Computed values

r²SCAN+rVV10 predicts that TlSe-type InGaSe₂ in I4/mcm has a spin polarization P of the electric current (P < 0 for minority spin) of 0.00 %, an RMS Fermi velocity vF,rms of 2.48 10⁵ m/s, a lowest Drude plasma frequency in any crystal direction of 0.41 eV, a product of bulk resistivity and electron mean free path of 672.1 10⁻¹⁶ Ω m², a (ρλ)_min (best transport axis) of 595.4 10⁻¹⁶ Ω m² and a highest ρλ among the transport axes of 905.3 10⁻¹⁶ Ω m².

r2SCAN predicts that In₂MoS₂ in P6₃/mmc has a spin polarization P of the electric current (P < 0 for minority spin) of 0.00 %, a lowest Drude plasma frequency in any crystal direction of 2.75 eV, a largest principal plasma frequency of 7.55 eV, a product of bulk resistivity and electron mean free path of 14.6 10⁻¹⁶ Ω m², a (ρλ)_min (best transport axis) of 10.9 10⁻¹⁶ Ω m² and a highest ρλ among the transport axes of 45.8 10⁻¹⁶ Ω m².

r2SCAN predicts that Heusler LiAg₂Sn has a spin polarization P of the electric current (P < 0 for minority spin) of 0.00 %, a lowest Drude plasma frequency in any crystal direction of 7.19 eV, a largest principal plasma frequency of 7.19 eV, a product of bulk resistivity and electron mean free path of 12.1 10⁻¹⁶ Ω m², a (ρλ)_min (best transport axis) of 12.1 10⁻¹⁶ Ω m² and a highest ρλ among the transport axes of 12.1 10⁻¹⁶ Ω m².